## orthorhombic Ba2MgS5Th (Cmc2_1)
r²SCAN+rVV10 results
formation energy from the elements: -2.24 eV/atom

## triclinic NiRhTa5V (P1), P1-ordered, unlike-pair fraction 58%
DFT (PBEsol) results
formation energy from the elements: -0.19 eV/atom

## cubic FNa3S (Pm-3m)
SevenNet-l3i5 (machine-learned potential) results
formation energy from the elements: -1.69 eV/atom

## monoclinic Ga4Y (P2_1/m)
hybrid DFT (HSE06) results
formation energy from the elements: -0.48 eV/atom

## orthorhombic Al2Ga2PSb3 (Amm2)
DFT (r2SCAN) results
formation energy from the elements: -0.29 eV/atom

## cubic CoSe3Y4 (Pm-3m)
DFT (r2SCAN) results
formation energy from the elements: -1.41 eV/atom

## orthorhombic BiCaNO5 (Imm2)
r²SCAN+rVV10 results
formation energy from the elements: -1.39 eV/atom

## Ba3ScIn4 (P4/mmm)
DFT (r2SCAN) results
formation energy from the elements: -0.49 eV/atom

## tetragonal Bi2CeO4Te (P4/mmm)
r²SCAN+U results
formation energy from the elements: -2.03 eV/atom

## InHf3N5 (Cmcm)
DFT (r2SCAN) results
formation energy from the elements: -1.39 eV/atom

## orthorhombic BaCuS3Sc (Cmcm)
DFT (r2SCAN) results
formation energy from the elements: -1.89 eV/atom

## cubic GaGePt (F-43m)
DFT (r2SCAN) results
formation energy from the elements: -0.49 eV/atom

## tetragonal Ga2MgS4 (P-42m)
DFT (r2SCAN) results
formation energy from the elements: -1.06 eV/atom

## Mg2As (I4/mmm)
DFT (r2SCAN) results
formation energy from the elements: -0.54 eV/atom

## orthorhombic Bi2O2S (Pnnm)
DFT (r2SCAN) results
formation energy from the elements: -1.04 eV/atom

## monoclinic B4CN3Rb (C2/c)
DFT (r2SCAN) results
formation energy from the elements: -1.01 eV/atom

## monoclinic AlK3Sc2Se6 (C2/m)
r²SCAN+rVV10 results
formation energy from the elements: -1.64 eV/atom

## CsCl-type CdGd
DFT (r2SCAN) results
formation energy from the elements: -0.36 eV/atom

## tetragonal BiCaSr (P4/nmm)
r²SCAN+rVV10 results
formation energy from the elements: -0.94 eV/atom

## tetragonal Cd2CuPd5 (I4/mmm)
DFT (r2SCAN) results
formation energy from the elements: -0.26 eV/atom

## trigonal InSnTe3 (P-31m)
DFT (LDA) results
formation energy from the elements: -0.14 eV/atom

## monoclinic RuV (P2/m)
DFT (r2SCAN) results
formation energy from the elements: -0.32 eV/atom

## tetragonal CdGeNa2S4 (I-4)
SCAN+rVV10 results
formation energy from the elements: -0.95 eV/atom

## Tl2GeIBrCl2 (I4mm)
r²SCAN+rVV10 results
formation energy from the elements: -0.88 eV/atom